DFT results

Task: estimate the r2SCAN with spin–orbit coupling result for orthorhombic Ca4Si3O9(OH)2 in Ama2, no. 40.
Answer: valence spin splitting 1 meV and conduction spin splitting 0.00 meV

Q: What does MACE-MPA-0 (machine-learned potential) give for rhombohedral CaYSeS in R3m, no. 160 (remark: without LO-TO splitting)?
A: The highest zone-center phonon is 242 cm-1.

Q: What does r²SCAN give for Ba2CuO2F2 in I4/mmm?
A: The highest phonon frequency is 574 cm-1, the highest longitudinal phonon frequency at gamma is 574 cm-1, the mean phonon frequency is 214 cm-1, the Debye temperature of the mean phonon frequency is 411 K, the widest phonon gap is 0 cm-1 and the zero point energy is 39.8 meV/atom.

Task: estimate the r²SCAN result for a random substitutional alloy of NbxMn1−xNiP (x = 0.5) in Pnma, no. 62.
Answer: mixing energy 14.3 meV/atom, interaction parameter 0.171 eV per shared site, density 7.23 g/cm³ and volume above Vegard's law 1.1 %

Task: estimate the r²SCAN result for IrPt3 in P4/nmm.
Answer: states at the Fermi level 1.44 per eV per atom

Q: What does r²SCAN give for ruarsite (RuAsS)?
A: The mean Bader charge (Ru) is 0.37 e, the mean Bader charge (As) is 0.15 e and the mean Bader charge (S) is -0.52 e.

Task: estimate the r²SCAN result for cubic Ba2RhTiO6 in Fm-3m, no. 225.
Answer: shear modulus 103 GPa, Young's modulus 259 GPa, Poisson ratio 0.26, density 6.79 g/cm³, hydrostatic bulk modulus 178 GPa and universal anisotropy index 0.02

Q: What does GAM give for TiCoPtZn in F-43m (remark: not the ground state)?
A: The bulk modulus is 146 GPa.